KSbF6 (P42/mcm), 121Sb Mössbauer spectrum by r2SCAN meta-GGA => isomer shift against InSb (Sb) 10.13 mm/s, quadrupole coupling (Sb) 0.49 mm/s, field gradient Vzz (Sb) -1.12 ×10²¹ V/m², field gradient's asymmetry (Sb) 0.34
Ba2Pt6GaSb (#12), recoil-free γ-ray resonance absorption by antimony-121 by r2SCAN meta-GGA => isomer shift against InSb (Sb) 2.63 mm/s, quadrupole coupling (Sb) 1.99 mm/s, field gradient Vzz (Sb) -4.53 ×10²¹ V/m², field gradient's asymmetry (Sb) 0.54
ZrSb (#194), recoil-free γ-ray resonance absorption by antimony-121 by r²SCAN+rVV10 => isomer shift against InSb (Sb) 1.63 mm/s, quadrupole coupling (Sb) -1.25 mm/s, field gradient Vzz (Sb) 2.84 ×10²¹ V/m², field gradient's asymmetry (Sb) 0.00
MgNiRhSb (#216), recoil-free γ-ray resonance absorption by antimony-121 by r2SCAN meta-GGA => isomer shift against InSb (Sb) 3.49 mm/s, quadrupole coupling (Sb) 0.00 mm/s